## Pb3SnSe2Te2 [Cm]
TM results
remark: doubtful
electron effective mass m*: 0.21 m_0